Calculated properties

We ran r2SCAN+rVV10 and r2SCAN on ordered Ba0.5Sr0.5As (P-62m) and found that its maximum e33 over all directions is 0.17 C/m², its maximum d33 over all directions is 4.9 pC/N, its maximum shear piezoelectric coefficient d is 9.8 pC/N, its hydrostatic d coefficient magnitude is 0.0 pC/N, its max. longitudinal piezo voltage constant g is 53.3 mV m/N and its highest thickness coupling coefficient k_t² is 0.5 %.
We ran r2SCAN+rVV10 on Au2InGeTe4 (I-4) and found that its unscreened Drude plasma frequency ħω_p is 2.08 eV, its minimum principal-axis bare plasma energy ħω_p,min is 1.44 eV, its lowest plasmon frequency is 12.91 eV, its interband absorption onset energy is 0.53 eV, its solar-weighted absorptance of an optically thick sample is 64 % and its luminous transmittance of a 10 nm thick film is 38 %.